Simulation summary

Crystal & Symmetry & Theory & Result \\
\hline
Sc2TaVO8 & I-4 & DFT-PBEsol & unit cell volume 253.0 Å³; number of atoms in the cell 24; volume per atom 10.54 Å³ \\
rhombohedral RbNaMg$_2$F$_6$ & R3 & DFT-r2SCAN & unit cell volume (hexagonal axes, 30 atoms) 378.6 Å³; volume per atom 12.62 Å³ \\
orthorhombic SrCuAl$_3$ & Fmm2 & DFT-PBEsol & unit cell volume (Z = 4) 396.2 Å³ \\
monoclinic KTl$_2$VF$_6$ & P2$_1$/c & r2SCAN+U & unit cell volume (Z = 2) 351.8 Å³ \\
V6WMo & P4/mmm & LAK & unit cell volume (8 atoms) 116.2 Å³ \\
hexagonal Cd$_3$BiNAs$_2$ & P$\bar{6}$m2 & CHGNet 0.3.0 (machine-learned potential) & unit cell volume 191.2 Å³; number of formula units Z 1 \\
Li2SiO3 & Cmc21 & SevenNet-0+D3(BJ) (machine-learned potential) & unit cell volume (24 atoms) 234.4 Å³ \\
BaSr3Ti4O12 & Im-3m & r2SCAN+rVV10 & unit cell volume (40 atoms) 482.8 Å³ \\
tetragonal MoCo$_8$ & I4/mmm & DFT-PBEsol & unit cell volume 193.2 Å³; number of atoms in the cell 18; volume per atom 10.74 Å³ \\
triclinic C$_8$H$_{10}$ClN$_3$O & P$\bar{1}$ & r2SCAN+D3(BJ) & unit cell volume 455.2 Å³; number of atoms in the cell 46 \\
RbLi2VO4 & I-42m & DFT-r2SCAN & unit cell volume (Z = 2) 213.9 Å³; volume per atom 13.37 Å³ \\
Ba2SnGeN & P21/m & r2SCAN+rVV10 & unit cell volume (10 atoms) 288.0 Å³; volume per atom 28.80 Å³ \\